First-principles data

Within r²SCAN+rVV10, the Au1 Sb1 Te1 (0 1 0) surface in C2/c (top layer AuSb, then Te, from the bulk band edges) is found to have a valence band maximum below the vacuum level of 4.8 eV.
Within DFT-LDA, Cu1 Li1 Ni4 in P2/m (remark: doubtful: it includes the strain energy of another functional's geometry) is found to have a mixing energy relative to Ni2Cu and Ni2Li in the P-3m1 structure of -25.13 meV per atom.
Within r²SCAN, a Ta2C contact on c-BN(001) is found to have an interfacial energy of 3.62 J/m2.
Within r²SCAN, Cl4 Mg1 Na2 in Pbam is found to have a vibrational free energy at 50 K of 30 meV per atom, a vibrational free energy at 100 K of 26 meV per atom, a vibrational free energy at 200 K of 7 meV per atom, a vibrational free energy at 298 K of -23 meV per atom, a vibrational free energy at 600 K of -157 meV per atom and a vibrational free energy at 1000 K of -396 meV per atom.